Computed values

## KBe4(BO3)3 (P2/c)
r2SCAN results
K/μ: 1.74
longitudinal elastic wave velocity (v_l): 8.76 km s⁻¹
sound velocity v_T (shear mode): 5.00 km s⁻¹
mean acoustic wave velocity: 5.56 km s⁻¹
T_Debye: 791 K
amorphous limit of the lattice thermal conductivity: 2.4 W m-1 K-1

## grattarolaite (Fe3O3(PO4)) (R3m), at 600 K
r2SCAN+U results
phonon frequency at 50% of cumulative κ_lat (grain size 100 nm): 81 1/cm
phonon frequency at 90% of cumulative κ_lat (grain size 100 nm): 293 1/cm

## tetragonal Ti3V2CN4 (I4mm, no. 107), neutral nitrogen vacancy defect (site 2 of 4), calculated in a cell of 50 atoms
r2SCAN results
average outward breathing displacement of the defect's nearest neighbours: 0.064 Å
largest host-atom relaxation distance: 0.208 Å

## orthorhombic AgAl3 (Pmmn, no. 59)
r2SCAN results
elastic shear modulus: 51.9 GPa
Young's modulus (Y): 133 GPa
Poisson's ratio: 0.28
mass per unit volume: 4.85 g/cm3
bulk modulus (K): 99.0 GPa
universal anisotropy index A^U: 0.05

## trigonal In5GaSe4S2 (P3m1, no. 156), chlorine-for-sulfur substitution (site 2 of 2), substitution level 1/6
rVV10 results
remark: doubtful
total spin moment m_s of the cell: 0.206 μ_B
largest atomic spin magnetic moment: 0.015 μ_B

## cubic TaCoNiGa (F-43m, no. 216)
r2SCAN results
⟨q_Bader⟩(Ta): 1.17 e
⟨q_Bader⟩(Co): -0.56 e
⟨q_Bader⟩(Ni): -0.65 e
⟨q_Bader⟩(Ga): 0.05 e

## monoclinic Gd3Au4Al2 (C2/m, no. 12)
r2SCAN results
zz component of the Al electric-field-gradient tensor in its principal axis system: 2.96 ×10²¹ V/m²
aluminum electric field gradient (EFG) asymmetry parameter: 0.45
absolute value of the nuclear quadrupole coupling constant of aluminum: 10.5 MHz
highest Al NQR frequency: 3.03 MHz

## AuBe5-type HfNi5, double counting: fixed, bands: r2scan, kelvin: 600
r2SCAN+DMFT at 600 K with a fixed double counting results
magnetic-ion share of the DMFT DOS at the gap edge where that share is smaller (0 if gapless or if a wide band sets the gap): 0.00 %